Simulation summary

1. Ta0.62Cu0.23Ir0.08Pt0.07 metallic glass: r2SCAN meta-GGA (remark: a learned potential made the glass; some cells are partly ordered; this method failed its lab check) total thermal conductivity (100 K) 1.95 W/(m K), total thermal conductivity (150 K) 2.75 W/(m K), total thermal conductivity (200 K) 3.52 W/(m K), total thermal conductivity (250 K) 4.29 W/(m K), total thermal conductivity (400 K) 6.58 W/(m K), total thermal conductivity (500 K) 8.14 W/(m K)
2. TaY3N4 [Cmmm]: HSE06 hybrid DFT computed band gap with spin-orbit coupling 0.00 eV
3. Bi2Se3O10 [C2/c], (310) surface plane, top layer Bi, then BiO3, from the bulk band edges: r2SCAN meta-GGA surface electron affinity 2.70 eV
4. AlGa2N3 [Imm2]: r2SCAN meta-GGA elastic constant (C44) 171 GPa, elastic constant (C55) 171 GPa, elastic constant (C66) 68.8 GPa
5. Cu5LaBa2S6 [C2/m]: r2SCAN meta-GGA electrons per atom (filled shells, Ba 5p) 6.0, band centre from the valence band top (filled shells, Ba 5p) -13.19 eV, electrons per atom (filled shells, La 5d) 2.0, electrons per atom (filled shells, La 4f) 0.2, band centre from the valence band top (filled shells, La 4f) -1.94 eV, electrons per atom (filled shells, Cu 3d) 9.8
6. Fe11ReY [Imm2]: r2SCAN+DMFT at 600 K with a fixed double counting magnetic ions' share of the states at the poorer edge of the gap by DMFT, taken as 0 if there is no gap or a wide band sets it 0.00 %, mean lasting moment of the Fe atoms by DMFT 1.24 μB
7. tellurium dioxide [P-1]: r2SCAN+rVV10 hole density of states mass 5.2 m_e, effective density of valence states at 300 K 2.9e+20 per cm³, distance to the next valence band 0.23 eV
8. Na2Ti6O13 [C2/m]: r2SCAN meta-GGA electronic permittivity by r2SCAN 4.79
9. β-Ga2O3 [C2/m], Ge on Ga's site next to N on O's site: PBE0 (remark: Ge_Ga–N_O(+5) is lower with its parts further apart; Ge_Ga–N_O(+5) may not be converged) binding energy (positive if they attract) (Ge_Ga(+1) + N_O(+4) → Ge_Ga–N_O(+5)) -1.73 eV
10. α-quartz germania, nitrogen–vacancy complex (N_O–V_O): HSE06 hybrid DFT (remark: N_O–v_O(+2) has rearranged away from the named sites; a lower state of N_O–v_O(+2) may be missing; N_O–v_O(+1) has rearranged away from the named sites) transition level above valence band (+2/+1) 0.92 eV, transition level below conduction band (+2/+1) 4.55 eV
11. Rh4Cr [I4/m]: r2SCAN meta-GGA shear modulus 141 GPa, Young's modulus 353 GPa, Poisson ratio 0.25, density 11.3 g/cm³, hydrostatic bulk modulus 236 GPa, universal anisotropy index 0.39
12. Ga3Hf2 [P4/m]: r2SCAN meta-GGA electrons per atom (filled shells, Hf 5d) 3.2, band centre from the Fermi level (filled shells, Hf 5d) -2.24 eV, electrons per atom (filled shells, Ga 4s) 1.0, band centre from the Fermi level (filled shells, Ga 4s) -6.66 eV, electrons per atom (filled shells, Ga 4p) 2.1, band centre from the Fermi level (filled shells, Ga 4p) -3.35 eV
13. ZnPd2Au [P4/mmm]: HSE06 hybrid DFT (remark: doubtful: it relaxed to a cell whose proportions differ from the given one's by over 8%) volume 15.4 Å³/atom
14. TiPt9In2 [P4/mmm]: r2SCAN meta-GGA computed band gap with spin-orbit coupling 0.00 eV
15. Mg2Ba2As3 [C2/m]: r2SCAN+SOC valence spin splitting 0.00 meV, valence spin splitting coefficient α 0.00 eV Å, conduction spin splitting 0.00 meV, conduction spin splitting coefficient α 0.00 eV Å
16. Zn4Ca [Cmcm]: r2SCAN meta-GGA nearest neighbours (Zn–Zn) 2.46 Å, nearest neighbours (Ca–Zn) 3.14 Å